First-principles data

When Co3 Fe3 Ni4 (P3m1, no. 156) is calculated with vdW-DF2, the N(E) within ~0.2 eV of E_F is 1.219 states/eV per atom, the spin polarization P close to the Fermi level is -45.07 % and the maximum site-projected spin moment is 2.307 μB.
When S4 Se2 Sn2 W1 (C2/m, no. 12) is calculated with DFT-LDA, the N(E) within ~0.2 eV of E_F is 0.495 states/eV per atom.
We ran HSE on Hf2 Te3(010) surface (P2₁/m, no. 11) (9.7 Å film) and found that its N(E) within ~0.2 eV of E_F is 0.295 states/eV per atom.
We ran r2SCAN+D3(BJ)-ATM on Ge2 La1 Pd1 Si1(100) surface (I4mm, no. 107) (8.9 Å film) and found that its N(E) within ~0.2 eV of E_F is 0.317 states/eV per atom.